Calculated properties

- Ni2Si (Pnma), -0.75% biaxial strain in the (100) plane: PET-MAD-S 1.6 (machine-learned potential) energy relative to the unstrained cell 1.305 meV/atom, mean in-plane stress, positive in tension -2.659 GPa
- Mn₄Pd₃Pt (I4/mmm, No. 139): DFT (r2SCAN) shear modulus 78 GPa, Young's modulus 201 GPa
- CsPbVBr₆ (C2, No. 5): r2SCAN+U+rVV10 site moments (V) 1.86 μB
- BaLaAuSeS2 (Cmcm), F on Se's site: r2SCAN+rVV10 with HSE06 band edges transition level above valence band (+1/-1) 1.35 eV, transition level below conduction band (+1/-1) 1.08 eV